DFT results

When Mg1 Mn1 O5 P1 in Cc is calculated with r2SCAN+U, the average on-site IFC (Mg) is 149 N/m, the average on-site IFC (Mn) is 323 N/m, the average on-site IFC (P) is 998 N/m and the average on-site IFC (O) is 322 N/m.
When B1 Bi1 S4 Sn1 in P21 is calculated with r2SCAN+rVV10, the average on-site IFC (Bi) is 122 N/m, the average on-site IFC (Sn) is 73 N/m, the average on-site IFC (B) is 313 N/m and the average on-site IFC (S) is 151 N/m.
When Cs2P2Se6 in Immm is calculated with r2SCAN+rVV10, the average on-site IFC (Cs) is 30 N/m, the average on-site IFC (P) is 286 N/m and the average on-site IFC (Se) is 115 N/m.
We ran r²SCAN on Nb2FePtSn2 in I-42d and found that its average on-site IFC (Nb) is 205 N/m, its average on-site IFC (Fe) is 202 N/m, its average on-site IFC (Pt) is 237 N/m and its average on-site IFC (Sn) is 197 N/m.
When AuSbTe in C2/c is calculated with r2SCAN+rVV10, the average on-site IFC (Au) is 110 N/m, the average on-site IFC (Sb) is 111 N/m and the average on-site IFC (Te) is 102 N/m.
When Sr5Ga2F16 in Ccce is calculated with r²SCAN, the average on-site IFC (Sr) is 121 N/m, the average on-site IFC (Ga) is 397 N/m and the average on-site IFC (F) is 108 N/m.
We ran r²SCAN on stannite-type Cu2FeSnSe4 and found that its average on-site IFC (Cu) is 63 N/m, its average on-site IFC (Fe) is 114 N/m, its average on-site IFC (Sn) is 163 N/m and its average on-site IFC (Se) is 126 N/m.
When Ba6 N6 O1 Ru2 in R-3 is calculated with r²SCAN, the average on-site IFC (Ba) is 74 N/m, the average on-site IFC (Ru) is 294 N/m, the average on-site IFC (O) is 67 N/m and the average on-site IFC (N) is 131 N/m.